crystal	symmetry	system	theory	remark	result	measured
ordered GaSe$_{0.5}$S$_{0.5}$	-	two-dimensional crystal, two monolayers in the same orientation, sulfur above gallium	HSE06@PBE	doubtful	electron affinity (EA) 3.42 eV	-
NbHfCN	P4/mmm	-	PET-OMat-S (machine-learned potential)	-	heat of formation -1.14 eV per atom	-
WNb	Pm-3m	on the lattice of WMo	DFT-PBEsol	-	average nearest-neighbor distance 2.721 Å; avg. NN distance at the Nb site (8 neighbors) 2.721 Å	-
Al$_{3}$PAs$_{2}$	I-4m2	-	DFT (LDA)	-	heat of formation -0.51 eV per atom	-
LiBr	F-43m	-	an optimally tuned hybrid with spin-orbit coupling	-	calculated energy gap 8.16 eV	LiBr (NaCl structure, Fm-3m): band gap 7.6 eV
In$_{3}$S$_{5}$	P-1	-	a learned potential, on a structure that the potential relaxed and DFT didn't	-	MLIP-relaxed volume (no DFT relaxation) 23.01 Å^3/atom; MLIP formation energy (MLIP-relaxed structure, no DFT relaxation) -0.639 eV per atom; MLIP energy above competing phases (MLIP-relaxed structure, no DFT relaxation) 65 meV atom⁻¹	-
cubic trivanadium silicide	-	-	DFT (r2SCAN)	the magnetic order is undecided	net spin moment 0.19 Bohr magnetons per atom	-
LaPaN$_{2}$Se	P2/m	-	r2SCAN+rVV10	-	atomic volume 19.4 Å^3/atom	-
anti-CdI2-type silver subfluoride	-	+1% [1-100] uniaxial strain	DFT-PBEsol	-	calculated energy gap 0.00 eV	unstrained Ag2F (hexagonal, P-3m1): band gap 0 eV (a metal, no gap)
FrAcHf$_{2}$O$_{6}$	Pmn2$_{1}$	-	DFT (r2SCAN)	-	ρ$_{calc}$ 10.09 g/cm3; ΔE vs. competing phases 117 meV atom⁻¹	-
lithium oxalate (Li$_{2}$C$_{2}$O$_{4}$)	C2/m	-	DD-r2SCANH	-	lowest direct band-to-band transition energy minus band gap in DD-r2SCANH 0.39 eV	-
carbon nitride (C$_{3}$N$_{4}$)	Cmcm	-	r2SCAN+rVV10 with independent particles and HSE06's gap, at 589 nm	-	birefringence Δn at 589 nm for a photon energy below the direct gap 0.919; n at 589 nm (for ħω < direct E$_{g}$) 2.25	-
Mg$_{2}$IrH$_{3}$	Cmc2$_{1}$	-	hybrid DFT (HSE06)	-	calculated energy gap 0.11 eV	-
BaAgGa	P-6m2	-	r2SCAN+rVV10	-	ρ$_{calc}$ 6.13 g/cm3; ΔE vs. competing phases 83 meV atom⁻¹; atomisation energy per atom 3.15 eV per atom; DOS at the Fermi level 0.66 per eV per atom	-
KMnO2	Pmn21	-	PBE0	-	calculated energy gap 4.64 eV	-
B2O3	C2	-	r2SCAN+rVV10	-	ε(0) 3.7	B2O3 (amorphous): static permittivity 3.2 (trace sodium oxide impurity)